{"formula": "ZrMgNa2Se4", "sg": "P2/m", "xc": "DFT (r2SCAN)", "unit cell volume (8 atoms) [Å³]": 184.5}
{"formula": "RhCa3O6", "sg": "R-3c", "xc": "DFT (r2SCAN)", "unit cell volume (hexagonal axes) [Å³]": 791.4, "number of formula units Z": 6}
{"formula": "MoO2F5", "sg": "Immm", "xc": "r²SCAN+rVV10", "cell volume [Å³]": 241.1, "number of formula units Z": 2, "volume per atom [Å³]": 15.07}
{"formula": "Pt10RhIr", "sg": "C2/m", "xc": "DFT-PBEsol", "volume of the conventional unit cell (Z = 2) [Å³]": 355.8, "volume per atom [Å³]": 14.82}
{"formula": "Sn2HfSr3O9", "sg": "P4/mmm", "xc": "DFT (r2SCAN)", "cell volume [Å³]": 203.8, "number of atoms in the cell": 15}
{"formula": "GdBi2AuO6", "sg": "P2/m", "xc": "DFT (r2SCAN)", "volume of the unit cell (Z = 1) [Å³]": 150.7}
{"formula": "AlB3N4", "sg": "Imm2", "xc": "PBE+D3(BJ)", "unit cell volume [Å³]": 164.5, "number of formula units Z": 2}
{"formula": "MoW2Ge3Si3", "sg": "I4mm", "xc": "DFT (r2SCAN)", "unit-cell volume (18 atoms) [Å³]": 256.0}
{"formula": "rock-salt erbium arsenide", "xc": "DFT-PBE", "cell volume [Å³]": 198.2, "number of atoms in the cell": 8, "volume per atom [Å³]": 24.78}
{"formula": "SnCu6O8", "sg": "Fm-3m", "xc": "r²SCAN+U", "unit cell volume [Å³]": 770.4, "number of atoms in the cell": 60, "volume per atom [Å³]": 12.84}
{"formula": "AgCsO2", "sg": "Cmcm", "xc": "DFT (r2SCAN)", "volume of the conventional unit cell (Z = 4) [Å³]": 386.8, "volume per atom [Å³]": 24.18}
{"formula": "TiAlCuSe4", "sg": "I-4", "xc": "DFT-PBEsol", "unit cell volume [Å³]": 326.5, "number of formula units Z": 2, "volume per atom [Å³]": 23.32}
{"formula": "Ta3TiSi2", "sg": "Fmm2", "xc": "r²SCAN+SOC", "unit-cell volume (Z = 4) [Å³]": 379.7}
{"formula": "β-zirconium nitride bromide", "xc": "SCAN+rVV10", "cell volume (hexagonal axes, 18 atoms) [Å³]": 337.3, "volume per atom [Å³]": 18.74}
{"formula": "PBrCl4", "sg": "R3m", "xc": "r²SCAN+D4", "unit cell volume (hexagonal axes) [Å³]": 551.7, "number of formula units Z": 3, "volume per atom [Å³]": 30.65}
{"formula": "TmCsO2", "sg": "R-3m", "xc": "SevenNet-0 (machine-learned potential)", "unit cell volume (hexagonal axes, Z = 3) [Å³]": 218.0, "volume per atom [Å³]": 18.17}
{"formula": "GaCdLu", "sg": "P63mc", "xc": "DFT (r2SCAN)", "cell volume V [Å³]": 127.4, "number of atoms in the cell": 6}
{"formula": "Co7Hf4Ge6", "sg": "Im-3m", "xc": "DFT-PBEsol", "unit cell volume [Å³]": 464.9, "number of atoms in the cell": 34}
{"formula": "Al2PdCuTi2", "sg": "C2/m", "xc": "DFT (r2SCAN)", "unit cell volume (12 atoms) [Å³]": 181.1}
{"formula": "BiAsO3", "sg": "I41md", "xc": "DFT (r2SCAN)", "conventional cell volume [Å³]": 687.2, "number of atoms in the cell": 40}
{"formula": "Ag2Te3Se", "sg": "P-3m1", "xc": "r²SCAN+rVV10", "volume of the unit cell [Å³]": 151.0, "number of formula units Z": 1}
{"formula": "CaWO4", "sg": "I41/a", "xc": "DFT-PBEsol", "volume of the unit cell (Z = 4) [Å³]": 307.0}
{"formula": "CuAl", "sg": "P6/mmm", "xc": "optB86b-vdW", "unit cell volume [Å³]": 90.67, "number of atoms in the cell": 6}
{"formula": "V2Cs3F9", "sg": "Ama2", "xc": "r²SCAN+U", "volume of the unit cell [Å³]": 1112, "number of formula units Z": 4}